We ran PBEsol on tetragonal TiVN [P4/mmm, #123] and found that its resistivity times mean free path, ρλ (mean over directions) is 8.670 10⁻¹⁶ Ω m², its resistivity times mean free path, ρλ (in the basal plane) is 8.759 10⁻¹⁶ Ω m², its resistivity times mean free path, ρλ (along c) is 8.498 10⁻¹⁶ Ω m², its Poisson's ratio (Hill average) is 0.342, its longitudinal speed of sound in a polycrystal is 8.049 km/s and its transverse speed of sound in a polycrystal is 3.944 km/s.

We ran PBEsol on tetragonal MgHfZn [I4mm, #107] and found that its resistivity times mean free path, ρλ (mean over directions) is 12.73 10⁻¹⁶ Ω m², its resistivity times mean free path, ρλ (in the basal plane) is 9.545 10⁻¹⁶ Ω m², its resistivity times mean free path, ρλ (along c) is 38.41 10⁻¹⁶ Ω m², its Poisson's ratio (Hill average) is 0.259, its longitudinal speed of sound in a polycrystal is 4.136 km/s and its transverse speed of sound in a polycrystal is 2.360 km/s.